Computed values

Compound  Space group  Case  Functional  Remark  Result
HgCd<sub>2</sub>O<sub>3</sub>  R-3m  vacancy on the mercury sublattice  hybrid DFT (HSE06)  further charges may be stable  transition level above valence band (+2/+1) 0.16 eV; transition level below conduction band (+2/+1) 1.16 eV
Cr<sub>5</sub>NiSe<sub>8</sub>  P2/m  -  PBEsol+DMFT  -  largest lasting moment of a d shell in the paramagnet 3.611 μB; largest instantaneous moment of a d shell 3.795 μB
Cs3Rb2AuBiSb  R3m  -  AM05  -  calculated band gap 0.60 eV
Ga<sub>4</sub>AsP<sub>3</sub>  P-43m  vacancy on the arsenic sublattice  hybrid DFT (HSE06)  further charges may be stable  transition level above valence band (+3/+1) 0.16 eV; transition level below conduction band (+3/+1) 1.79 eV; transition level above valence band (+1/-1) 0.95 eV; transition level below conduction band (+1/-1) 0.99 eV
Mg<sub>8</sub>RuAg<sub>2</sub>  C2/m  -  DFT (r2SCAN)  -  absorption of a small sphere in water (400 to 700 nm) 15 μm²/μm³; absorption of a small sphere in water (700 to 1350 nm) 3.8 μm²/μm³
Yb<sub>3</sub>Ni<sub>13</sub>B<sub>2</sub>  P6/mmm  -  DFT (r2SCAN)  -  plasma frequency 2.87 eV; rms Fermi velocity 1.69 ×10⁵ m/s; lowest plasma frequency 2.75 eV; highest plasma frequency 3.11 eV
Ca<sub>3</sub>P<sub>2</sub>F  C2/c  -  r²SCAN+SOC  -  valence spin splitting 0.00 meV; valence spin splitting coefficient α 0.00 eV Å; conduction spin splitting 0.00 meV; conduction spin splitting coefficient α 0.00 eV Å
Mg<sub>2</sub>AuZn<sub>6</sub>  C2/m  -  DFT (r2SCAN)  -  interband ε2 (3 eV) 15; interband ε2 (5 eV) 2.3
Y<sub>6</sub>Ga<sub>2</sub>N  Fm-3m  -  DFT (r2SCAN)  -  Poisson's ratio (Hill average) 0.228; longitudinal speed of sound in a polycrystal 4.820 km/s; transverse speed of sound in a polycrystal 2.860 km/s; elastic Debye temperature 327.1 K
Co<sub>3</sub>IrPd<sub>2</sub>  Amm2  -  DFT (r2SCAN)  -  largest atomic moment 2.21 μB; magnetisation 1.16 T; size of the spin polarisation at Fermi level 52 %; lead of parallel spins over the best other order 150 meV per magnetic atom
In2Ga4Al  Cmmm  -  DFT (r2SCAN)  -  mean Bader charge (In) 0.06 e; mean Bader charge (Ga) -0.19 e; mean Bader charge (Al) 0.62 e
Zr<sub>4</sub>GeSi  I422  -  MACE-MPA-0 (machine-learned potential)  without LO-TO splitting  highest zone-center phonon 227 cm-1
CdInPS  R3m  -  r²SCAN+rVV10  -  energy above hull 12 meV/atom; cohesive energy 3.21 eV/atom; density 4.76 g/cm³
Ta<sub>2</sub>VB<sub>6</sub>  P6/mmm  -  DFT (r2SCAN)  -  absorption of a small sphere in water (400 to 700 nm) 19 μm²/μm³; absorption of a small sphere in water (700 to 1350 nm) 3.9 μm²/μm³
CaAg3Sb2  Immm  -  DFT (r2SCAN)  -  volume 23.5 Å³/atom
Sc<sub>4</sub>C<sub>3</sub>(100)/tantalum oxynitride (100) heterojunction  -  -  r²SCAN+rVV10 with HSE06 band edges  -  valence offset (film less substrate) 3.35 eV; conduction offset (film less substrate) 1.24 eV